Computed values

PdS in P63mc by MACE-MPA-0 (machine-learned potential) (remark: doubtful: it relaxed to a cell whose proportions differ from the given one's by over 8%) -> unit cell volume 82.88 Å³, number of atoms in the cell 4
TiPt5P in P4/mmm by r²SCAN-L -> volume of the conventional unit cell (7 atoms) 108.9 Å³